Simulation summary

According to PBEsol, Nb3ZnIn2 (P4/mmm) (at 9 GPa) (remark: doubtful) has an average DOS within approximately ±0.2 eV of the Fermi level of 0.398 states/eV per atom.
According to LDA, Al3Cu (Pmmn, no. 59) has an average DOS within approximately ±0.2 eV of the Fermi level of 0.300 states/eV per atom.
At the PBEsol level, Nb3Au2 (I4/mmm) (-2.4% biaxial strain in the (001) plane) shows an average DOS within approximately ±0.2 eV of the Fermi level of 0.705 states/eV per atom, an energy relative to the unstrained structure of 18.06 meV/atom and an average of the two in-plane principal stresses (tension taken as positive) of -6.905 GPa.
At the r2SCAN level, CrIr3Ru2 (Amm2, no. 38) (-1.5% uniaxial strain along [010], other dimensions held) shows an average DOS within approximately ±0.2 eV of the Fermi level of 0.727 states/eV per atom, an energy relative to the unstrained structure of 6.795 meV/atom and a uniaxial stress (tension positive) of -10.66 GPa.
According to HSE06, the CaCu2In (001) surface (Pmma, no. 51) (14.3 Å film) has an average DOS within approximately ±0.2 eV of the Fermi level of 0.398 states/eV per atom.
According to r2SCAN, MoZr8 (I4/mmm, no. 139) has an average DOS within approximately ±0.2 eV of the Fermi level of 1.535 states/eV per atom.
According to optB88-vdW, Co2Ga2Se5 (P-3m1, no. 164) (remark: doubtful) has an average DOS within approximately ±0.2 eV of the Fermi level of 0.374 states/eV per atom.
According to MS1, Ti2V2Si2C (Cm) (at 12 GPa) has an average DOS within approximately ±0.2 eV of the Fermi level of 0.577 states/eV per atom.
According to mBEEF, Sc2Cr2CSi2 (C2/m) has an average DOS within approximately ±0.2 eV of the Fermi level of 0.336 states/eV per atom.
At the optB88-vdW level, CoMn (P3m1) shows an average DOS within approximately ±0.2 eV of the Fermi level of 1.475 states/eV per atom, an average v_F of 2.365 10⁵ m/s, an electron spin polarization in an energy window around E_F of -1.02 % and a highest spin magnetic moment among all atomic sites of 1.017 μ_B.
At the HSE06+D3(BJ) level, 3R-NbS2 (-1% biaxial strain in the (0001) plane) shows an average DOS within approximately ±0.2 eV of the Fermi level of 0.666 states/eV per atom, an average v_F of 3.130 10⁵ m/s, an energy relative to the unstrained structure of 3.441 meV/atom and an average of the two in-plane principal stresses (tension taken as positive) of -2.927 GPa.
At the LDA level, CdPt2Sr2 (Immm, no. 71) shows an average DOS within approximately ±0.2 eV of the Fermi level of 0.436 states/eV per atom.